{"formula": "InSbTe3", "sg": "R3m", "xc": "LDA", "conventional cell volume (hexagonal axes) [Å³]": 456.6, "number of atoms in the cell": 15}
{"formula": "CuTcO4", "sg": "P63mc", "xc": "r2SCAN+U+rVV10", "conventional cell volume [Å³]": 316.8, "number of formula units Z": 4, "volume per atom [Å³]": 13.20}
{"formula": "CsCe2N3", "sg": "P-3m1", "xc": "r2SCAN+rVV10", "conventional cell volume (Z = 1) [Å³]": 112.9}
{"formula": "ordered GaSe0.75S0.25", "sg": "P3m1", "xc": "PBE+D3", "conventional cell volume (8 atoms) [Å³]": 195.5}
{"formula": "InScZnO4", "sg": "R3m", "xc": "MACE-MPA-0 (machine-learned potential)", "conventional cell volume (hexagonal axes, 21 atoms) [Å³]": 275.0}
{"formula": "Co3Pt", "sg": "Pmmm", "xc": "r²SCAN", "conventional cell volume (Z = 1) [Å³]": 48.48}
{"formula": "TiV2SiC4", "sg": "P3m1", "xc": "PET-OMAD-S (machine-learned potential)", "conventional cell volume [Å³]": 91.28, "number of atoms in the cell": 8}
{"formula": "YIr2GaSi", "sg": "P4/nmm", "xc": "GGA-PBEsol", "conventional cell volume (Z = 2) [Å³]": 168.7, "volume per atom [Å³]": 16.87}
{"formula": "KMnP", "sg": "P4/nmm", "xc": "GGA-PBE", "remark": "not the ground state", "conventional cell volume (Z = 2) [Å³]": 153.5}
{"formula": "cotunnite-type BaBr2", "xc": "HSEsol", "conventional cell volume (12 atoms) [Å³]": 396.2}
{"formula": "tetragonal LaOCl", "xc": "HSE", "conventional cell volume [Å³]": 117.2, "number of formula units Z": 2, "volume per atom [Å³]": 19.53}
{"formula": "Ti3Ir2NiInAl2", "sg": "Amm2", "xc": "r²SCAN", "conventional cell volume [Å³]": 275.3, "number of formula units Z": 2, "volume per atom [Å³]": 15.30}
{"formula": "HfCu3SeS3", "sg": "R3m", "xc": "HSE", "conventional cell volume (hexagonal axes, Z = 3) [Å³]": 545.9}
{"formula": "Rb5K5Cd3O8", "sg": "P1", "xc": "r²SCAN", "conventional cell volume [Å³]": 435.1, "number of formula units Z": 1, "volume per atom [Å³]": 20.72}
{"formula": "L12 YPd3", "sg": "Pm-3m", "xc": "r²SCAN", "conventional cell volume [Å³]": 68.68, "number of formula units Z": 1}
{"formula": "Ti5Nb5Ge6", "sg": "Amm2", "xc": "r²SCAN", "conventional cell volume [Å³]": 537.6, "number of atoms in the cell": 32, "volume per atom [Å³]": 16.80}
{"formula": "Be2SnPbSb4", "sg": "I-4", "xc": "HSEsol", "conventional cell volume [Å³]": 443.0, "number of formula units Z": 2}
{"formula": "MnNi6Zn", "sg": "P4/mmm", "xc": "r²SCAN", "conventional cell volume (8 atoms) [Å³]": 88.48}
{"formula": "Ba3P2O2Se6", "sg": "P-3m1", "xc": "MS1", "conventional cell volume (13 atoms) [Å³]": 375.9}
{"formula": "HgAuTe2", "sg": "R-3m", "xc": "r2SCAN+rVV10", "conventional cell volume (hexagonal axes) [Å³]": 307.0, "number of formula units Z": 3}
{"formula": "PtS", "sg": "P63mc", "xc": "LDA", "conventional cell volume (Z = 2) [Å³]": 71.01}
{"formula": "CsRb2Sn3I9", "sg": "P-3m1", "xc": "PET-OMAD-S (machine-learned potential)", "conventional cell volume [Å³]": 690.7, "number of formula units Z": 1}
{"formula": "CdSc4Zr", "sg": "P4/mmm", "xc": "HISS", "conventional cell volume [Å³]": 144.3, "number of atoms in the cell": 6}
{"formula": "Rb2NbBr6", "sg": "Fm-3m", "xc": "PET-MAD-S 1.6 (machine-learned potential)", "conventional cell volume [Å³]": 1189, "number of atoms in the cell": 36}